r2SCAN+rVV10 with HSE06 band edges run on Rb2CaH4(001) (I4/mmm)/DyNiSb(100) (F-43m) heterojunction (remark: 4f levels left out) finished: valence band offset ΔEv (positive if lower in the substrate) = -3.85 eV, conduction band offset ΔEc (positive if lower in the substrate) = 0.15 eV
HSE06 run on KSe (P63/mmc), on the lattice of KTe finished: average nearest-neighbour interatomic distance = 3.019 Å, avg. 1NN shell distance (Se site) = 2.421 Å